We ran HSE06 (on a learned potential's structures, which DFT didn't relax again where its forces were small, with any size correction from that potential's own relaxations, and in HSE06's lattice) on zircon-type NdVO₄ (remark: here with no correction for the supercell's size) and found that its HSE06 hydrogen interstitial migration energy for three-dimensional diffusion is 0.68 eV.